Simulation summary

r²SCAN predicts that tetragonal GaSbO₄ (I4₁md) has a density ρ of 6.58 g/cm^3 and an energy of cohesion of 4.59 eV per atom. As measured, GaSbO4 (tetragonal, P42/mnm) has a density of 6.57 g/cm³.
r²SCAN gives Nb2CSi (P-6m2) (on the lattice of W2CSi) a DOS near EF (about ±0.2 eV) of 0.506 states/eV per atom, a Fermi velocity averaged over the Fermi surface of 2.899 10⁵ m/s, a Drude plasma energy ħω_p averaged over directions of 3.345 eV, an in-plane Drude plasma frequency of 3.654 eV, an ωp ∥ c of 2.619 eV and a product of resistivity and electron mean free path, averaged over directions of 14.59 10⁻¹⁶ Ω m².